Ta3V2Ge3 (space group P63/mcm) by DFT-r2SCAN => g(E$_{F}$) 0.62 per eV per atom
MgRhSb (space group F-43m) by DFT-r2SCAN => g(E$_{F}$) 0.56 per eV per atom
Hf2Zr4In3N3 (space group C2/c) by DFT-r2SCAN => g(E$_{F}$) 0.38 per eV per atom
MnNiCs$_{2}$S$_{4}$ (space group Fddd) by r2SCAN+rVV10 => g(E$_{F}$) 0.34 per eV per atom
quadruple perovskite Fe$_{4}$Cu$_{3}$CaO$_{12}$ (space group Im$\bar{3}$) by r2SCAN+U => g(E$_{F}$) 0.095 per eV per atom
Au$_{2}$Ag$_{3}$Mg$_{3}$ (space group Pmmm) by DFT-r2SCAN => g(E$_{F}$) 0.27 per eV per atom
In3Ga8Al3 (space group Immm) by DFT-r2SCAN => g(E$_{F}$) 0.33 per eV per atom
NpH$_{2}$ (space group Fm$\bar{3}$m) by DFT-r2SCAN => g(E$_{F}$) 0.28 per eV per atom
Y3NiGa2 (space group Pnma) by DFT-r2SCAN => g(E$_{F}$) 0.78 per eV per atom
HfScB$_{4}$ (space group P6/mmm) by DFT-r2SCAN => g(E$_{F}$) 0.21 per eV per atom
ZrCu3 (space group Fm-3m) by DFT-r2SCAN => g(E$_{F}$) 0.68 per eV per atom
Bi10Te3 (space group R-3m) by r2SCAN+rVV10 => g(E$_{F}$) 0.056 per eV per atom
Au$_{6}$RhMn$_{2}$ (space group C2/m) by DFT-r2SCAN => g(E$_{F}$) 0.29 per eV per atom
Y3Au2Al7 (space group Cmmm) by DFT-r2SCAN => g(E$_{F}$) 0.44 per eV per atom
V$_{2}$Hf$_{2}$GeSi (space group P4mm) by DFT-r2SCAN => g(E$_{F}$) 0.37 per eV per atom
Mn$_{3}$TeS$_{8}$ (space group R$\bar{3}$m) by r2SCAN+rVV10 => g(E$_{F}$) 0.23 per eV per atom